r2SCAN+rVV10 shifted to the HSE06 gap predicts that BaPdP [P2_1/c] has a calculated E_onset − E_g of 0.32 eV, an absorption threshold for vertical transitions at α = 10 μm⁻¹ of 0.94 eV, a direct optical absorption coefficient α at λ = 589 nm of 33 per μm and an ideal solar conversion efficiency of a 0.5 micron thick PV cell without phonon-assisted absorption of 11.7 %. r2SCAN+U gives Mn6O11F [Cm] an effective mass of electrons along the crystallographic b axis of 0.38 m0, a conduction-band effective mass at 16° from the c axis of 0.93 m0 and a CB effective mass m_e* at 16° from the a* direction of 3.4 m0. r2SCAN+rVV10 gives La2Sc2Bi2P [I4/mmm] an average interband dielectric loss factor ε″ over the 800–2500 nm band of 16. r2SCAN predicts that LiLuSiO4 [Pnma] has a hole effective mass along the b axis of 1.7 m0, a hole effective mass along [100] of 4.1 m0 and a hole effective mass along c of 4.6 m0. PET-OMAD-S (machine-learned potential) gives Sn3O4(100) [Pbam] (18.2 Å thick film) a surface energy of 0.28 J m⁻². r2SCAN predicts that VCrRh6 [P-6m2] has a mean combined spin moment of each Cr atom and the polarization it induces of 1.46 μB. r2SCAN gives Sr3LaWN5 [C2/c] a calculated density of 6.11 g/cm³, an energy above the convex hull of competing phases of 81 meV atom⁻¹ and a cohesive energy per atom of 5.29 eV/atom. r2SCAN gives Sr6AgZn5 [Cmmm] an imaginary part of the interband dielectric function at 0.5 eV of 63, an imaginary part of the interband dielectric function at 0.75 eV of 38, an imaginary part of the interband dielectric function at 1 eV of 19, an imaginary part of the interband dielectric function at 1.25 eV of 10, an imaginary part of the interband dielectric function at 1.5 eV of 6.7 and an imaginary part of the interband dielectric function at 2 eV of 8.7.